First-principles data

Formula	Symmetry	System	Method	Remark	Result
La₄CoCl₅	C2/m, No. 12	-	r²SCAN+rVV10	-	convex hull distance ΔE_hull 22 meV/atom; cohesive energy 4.81 eV/atom; theoretical density 5.11 g/cm3
TiSn2S3Se3	R3	-2% uniaxial strain along [11-20]	PET-OMat-S+D3(BJ) (machine-learned potential)	-	strain energy 2.510 meV/atom; uniaxial stress (tension positive) -1.792 GPa
BaF₄	P2₁/m, No. 11	hole transport	r²SCAN + SOC	-	Seebeck coefficient S at T = 900 K and doping concentration 1e+18 cm⁻³ 865 μV K⁻¹; Seebeck coefficient S at T = 900 K and doping concentration 1e+19 cm⁻³ 666 μV K⁻¹; Seebeck coefficient S at T = 900 K and doping concentration 1e+20 cm⁻³ 468 μV K⁻¹; Seebeck coefficient S at T = 900 K and doping concentration 1e+21 cm⁻³ 269 μV K⁻¹
HgIn₄P₄S	I4̄, No. 82	temperature: 900, bands: hse06, carriers: holes, doping: 19	strained cells' levels (r²SCAN, without spin-orbit coupling)	-	valence-band deformation potential 1.5 eV
Cu₂HfSe₃	P2₁/m, No. 11	-	HSE06	-	calculated smallest direct gap 1.15 eV; calculated band gap in the presence of spin-orbit coupling 1.12 eV; calculated minimum direct band gap with spin-orbit coupling 1.15 eV
monoclinic germanium monophosphide	-	point defect Hᵢ, growth conditions giving the lowest defect formation energy	r²SCAN+rVV10 with HSE06 band edges	-	defect formation energy ΔH_D,q (q = +1, E_F = E_V) 0.99 eV; defect formation energy ΔH_D,q (q = -1, E_F = E_V) 2.55 eV
SrY2F8	C2/m	electrons	HSE06 + SOC	-	(PF/τ)_max (300 K) 3.6 ×10¹⁰ W/(m K² s); (PF/τ)_max (600 K) 9.2 ×10¹⁰ W/(m K² s); (PF/τ)_max (900 K) 15 ×10¹⁰ W/(m K² s)
La₅Y₃As₈	R3̄m, No. 166	-	r²SCAN+rVV10	-	⟨V_Bader⟩(La) 22.4 Å3; ⟨V_Bader⟩(Y) 16.3 Å3; ⟨V_Bader⟩(As) 34.9 Å3
Sr₂GaGeP	P2₁/m, No. 11	-	HSE06 + SOC	-	undoped Seebeck coefficient at room temperature in the density-of-states scattering model 619 μV K⁻¹; undoped Seebeck coefficient at 600 K in the density-of-states scattering model 331 μV K⁻¹; undoped Seebeck coefficient at 900 K in the density-of-states scattering model 230 μV K⁻¹
MgLu₂GeO₆	R3, No. 146	-	revPBE0	-	calculated direct gap E_g,dir 6.900 eV
Sr₁₇Cu₁₈ZnP₁₈	C2, No. 5	(311̄) face	r2SCAN	perhaps lowered by a distortion	surface formation energy 0.94 J/m²
La₂YScS₆	P2₁/c, No. 14	at 600 kelvin	r2SCAN	-	phononic part of the thermal conductivity 0.95 W/m-K; isotopically pure κ_ph 0.95 W/m-K; lattice thermal conductivity including grain-boundary scattering (100 nm grains) 0.84 W/m-K; lattice thermal diffusivity α_L 0.57 mm²/s; heat capacity at constant volume (C_v) 1.68 MJ/(m³ K); heat-capacity-weighted anharmonic linewidth-to-frequency ratio in percent 5.7